Compound & Symmetry & experimental value & Theory & Result \\
\hline
Cr$_{2}$ScRbO$_{8}$ & P$\bar{3}$m1 & - & r2SCAN meta-GGA & shear modulus 20.9 GPa; Young's modulus 51.9 GPa; Poisson ratio 0.24; density 2.93 g/cm³; hydrostatic bulk modulus 28.2 GPa; universal anisotropy index 1.2 \\
Al$_{3}$Ni$_{12}$Sb & P4/mmm & - & r2SCAN meta-GGA & shear modulus 102 GPa; Young's modulus 261 GPa; Poisson ratio 0.28; density 8.28 g/cm³; hydrostatic bulk modulus 198 GPa; universal anisotropy index 0.61 \\
SrBaSi$_{2}$N$_{4}$ & Pbcm & - & r2SCAN+rVV10 & shear modulus 25 GPa; Young's modulus 71 GPa \\
Fe$_{8}$Mo$_{3}$Nb & P3m1 & - & r2SCAN meta-GGA & shear modulus 108 GPa; Young's modulus 275 GPa; Poisson ratio 0.27; density 8.65 g/cm³; hydrostatic bulk modulus 199 GPa; universal anisotropy index 0.03 \\
Cs2KI3 & P-3m1 & - & r2SCAN+rVV10 & shear modulus 5.3 GPa; Young's modulus 13.8 GPa; Poisson ratio 0.31; density 3.67 g/cm³; hydrostatic bulk modulus 11.9 GPa; universal anisotropy index 5.4 \\
Al$_{2}$PtHo & Cmcm & - & r2SCAN meta-GGA & shear modulus 63 GPa; Young's modulus 158 GPa \\
Ru$_{2}$BaO$_{8}$ & C2/m & - & r2SCAN meta-GGA & shear modulus 11.4 GPa; Young's modulus 30.6 GPa; Poisson ratio 0.34; density 4.31 g/cm³; hydrostatic bulk modulus 28.8 GPa; universal anisotropy index 2.7 \\
o'-diphosphorus pentoxide & - & P2O5 (amorphous): shear modulus = 12.1 GPa, Young's modulus = 31.4 GPa & r2SCAN+rVV10 & shear modulus 44 GPa; Young's modulus 101 GPa \\
MgHg4Te5 & I-4m2 & - & r2SCAN+rVV10 & shear modulus 13 GPa; Young's modulus 36 GPa \\
CaCr4(PO4)4 & P1 & - & r2SCAN+U & shear modulus 45.4 GPa; Young's modulus 113 GPa; Poisson ratio 0.24; density 3.40 g/cm³; hydrostatic bulk modulus 64.1 GPa; universal anisotropy index 1.6 \\
C$_{14}$H$_{12}$N$_{2}$O$_{4}$Pb & P$\bar{1}$ & - & r2SCAN+rVV10 & shear modulus 7.5 GPa; Young's modulus 19.5 GPa; Poisson ratio 0.31; density 2.47 g/cm³; hydrostatic bulk modulus 15.2 GPa; universal anisotropy index 2.8 \\
Y2RuIrIn & Imm2 & - & r2SCAN meta-GGA & shear modulus 36.9 GPa; Young's modulus 100 GPa; Poisson ratio 0.35; density 9.04 g/cm³; hydrostatic bulk modulus 113 GPa; universal anisotropy index 0.90 \\
AlRh$_{2}$Ca$_{2}$ & Immm & - & r2SCAN meta-GGA & shear modulus 33.9 GPa; Young's modulus 89.1 GPa; Poisson ratio 0.32; density 5.09 g/cm³; hydrostatic bulk modulus 78.8 GPa; universal anisotropy index 0.54 \\
Co$_{13}$Mn$_{8}$Sb$_{8}$ & I$\bar{4}$m2 & - & r2SCAN meta-GGA & shear modulus 82 GPa; Young's modulus 208 GPa \\
Ni$_{4}$Y$_{8}$Ba$_{5}$O$_{21}$ & I4/m & - & r2SCAN+U & shear modulus 68.3 GPa; Young's modulus 175 GPa; Poisson ratio 0.28; density 6.11 g/cm³; hydrostatic bulk modulus 133 GPa; universal anisotropy index 0.31 \\
ordered Sc$_{2}$Te$_{2.5}$S$_{0.5}$ & C2/m & - & r2SCAN+rVV10 & shear modulus 26 GPa; Young's modulus 65 GPa \\
iron diselenide & P$\bar{4}$2$_{1}$m & - & r2SCAN meta-GGA & shear modulus 7 GPa; Young's modulus 18 GPa \\
CaNb2O4 & Pbcm & - & r2SCAN meta-GGA & shear modulus 74 GPa; Young's modulus 193 GPa \\
V$_{3}$Sr$_{5}$O$_{12}$Br & P6$_{3}$/m & - & r2SCAN meta-GGA & shear modulus 29.9 GPa; Young's modulus 76.0 GPa; Poisson ratio 0.27; density 4.25 g/cm³; hydrostatic bulk modulus 47.8 GPa; universal anisotropy index 0.77 \\
ZnPt$_{9}$Cr$_{2}$ & P4/mmm & - & r2SCAN meta-GGA & shear modulus 90.9 GPa; Young's modulus 242 GPa; Poisson ratio 0.33; density 18 g/cm³; hydrostatic bulk modulus 237 GPa; universal anisotropy index 0.30 \\
C$_{2}$H$_{3}$BF$_{4}$LiN & P2$_{1}$/c & - & r2SCAN+rVV10 & shear modulus 6.9 GPa; Young's modulus 17.4 GPa; Poisson ratio 0.27; density 1.73 g/cm³; hydrostatic bulk modulus 12.4 GPa; universal anisotropy index 0.88 \\
SrRh2Si2 & I4/mmm & - & r2SCAN meta-GGA & shear modulus 71.4 GPa; Young's modulus 170 GPa; Poisson ratio 0.19; density 6.46 g/cm³; hydrostatic bulk modulus 78.1 GPa; universal anisotropy index 1.3 \\
K$_{4}$Ni(N$_{3}$)$_{6}$·2H$_{2}$O & P$\bar{1}$ & - & r2SCAN meta-GGA & shear modulus 6.8 GPa; Young's modulus 18.7 GPa; Poisson ratio 0.37; density 2.14 g/cm³; hydrostatic bulk modulus 22.2 GPa; universal anisotropy index 6.3 \\
Rb2Nb3Cl9 & C2/m & - & r2SCAN+rVV10 & shear modulus 4.9 GPa; Young's modulus 13.3 GPa; Poisson ratio 0.36; density 3.49 g/cm³; hydrostatic bulk modulus 14.7 GPa; universal anisotropy index 4.5 \\